Calculated properties

1. Heusler GeMnPd$_{2}$: DFT-PBE enthalpy of formation -0.3 eV/atom
2. Al$_{3}$PSb$_{2}$ in I$\bar{4}$m2: DFT-PBEsol enthalpy of formation -0.2 eV/atom
3. Pb$_{3}$SrTe$_{4}$ in Pm$\bar{3}$m: DFT-PBEsol enthalpy of formation -0.7 eV/atom
4. Cd$_{2}$Cr$_{2}$O$_{5}$ in C2/m: r2SCAN+U enthalpy of formation -1.8 eV/atom
5. La$_{2}$O$_{3}$ in R$\bar{3}$m: DFT (r2SCAN) enthalpy of formation -3.5 eV/atom [experiment: La2O3 (A-type (hexagonal), P-3m1): formation enthalpy = -1793 kJ/mol, or -3.717 eV/atom (298.15 K, combustion calorimetry)]
6. O$_{9}$ScY$_{5}$ in Cm: DFT (r2SCAN) enthalpy of formation -3.8 eV/atom
7. Zr12P13Se11 in Pmm2: r2SCAN+rVV10 enthalpy of formation -1.3 eV/atom
8. TaCoAl2 in Fmmm: DFT-PBEsol enthalpy of formation -0.1 eV/atom
9. BiFe$_{2}$KO$_{5}$ in Cmc2$_{1}$: r2SCAN+rVV10 enthalpy of formation -1.6 eV/atom
10. C$_{2}$NbTa in P$\bar{6}$m2: DFT-PBE (remark: doubtful: it includes the strain energy of another functional's geometry) enthalpy of formation -0.5 eV/atom
11. Al$_{2}$CrGaO$_{6}$ in Cm: r2SCAN+U enthalpy of formation -2.8 eV/atom
12. C$_{2}$WZr in P$\bar{6}$m2: optB88-vdW (remark: doubtful: it includes the strain energy of another functional's geometry) enthalpy of formation -0.5 eV/atom
13. INi in Fm$\bar{3}$m: DFT (r2SCAN) enthalpy of formation 0.2 eV/atom
14. CsAs4O6F in Amm2: rev-vdW-DF2 enthalpy of formation -1.5 eV/atom
15. RbSbO2 in P21/m: HSE06+D3 enthalpy of formation -1.5 eV/atom
16. Cd$_{2}$LaZn$_{2}$ in I4/mmm: DFT (r2SCAN) enthalpy of formation -0.3 eV/atom